Within r2SCAN, CsLiRhF6 (No. 149) is found to have a hole mass (in the ab plane) of 26 m_e and a hole mass (along c) of 25 m_e.